When Sr2Ir2GaSi (space group P4mm) is calculated with r2SCAN, the imaginary dielectric function ε2 (interband only) at 3 eV is 8.6 and the imaginary dielectric function ε2 (interband only) at 5 eV is 4.2.
We ran PBEsol on AcNiGe2Si (space group I4mm) and found that its resistivity ρ at 300 K is 11.5 micro-ohm cm.
We ran r2SCAN+U+rVV10 on Cu(C2SO4F3)2·4H2O (space group P-1) and found that its energy above hull (E_hull) is 184 meV atom⁻¹ and its mass per unit volume is 2.36 g/cm³.
We ran r2SCAN+rVV10 on ordered Ga0.5Al0.5Se (space group P-6m2) and found that its mean atomic volume is 24.8 Å³ per atom.
We ran r2SCAN+rVV10 shifted to the HSE06 gap on Tl4PuS4 (space group C2/m) and found that its static index of refraction (electronic only) is 2.96, its ion-clamped dielectric constant is 8.77, its refractive index at 589 nm is 3.17, its double refraction at long wavelengths is 0.110, its birefringence at a wavelength of 589 nm is 0.187 and its threshold energy for direct absorption of 1 per micrometer is 1.44 eV.
When ScVB3 (space group Cmcm) is calculated with r2SCAN, the reflectivity (450 nm) is 50 %, the reflectivity (550 nm) is 47 %, the reflectivity (633 nm) is 49 % and the reflectivity (650 nm) is 48 %.
When Pa2Se5 (space group C2/c) is calculated with r2SCAN+rVV10, the mean Bader charge on protactinium atoms is 2.15 e and the mean Bader charge on selenium atoms is -0.86 e.
When BaScRhO6 (space group P-31c) is calculated with r2SCAN, the lattice constant a is 5.343 Å, the c is 11.29 Å, the mass per unit volume is 4.536 g/cm³, the average nearest-neighbour interatomic distance is 2.010 Å, the distance from rhodium to the closest atom in its first coordination shell is 1.903 Å and the d_max from Rh to its first coordination shell is 1.903 Å.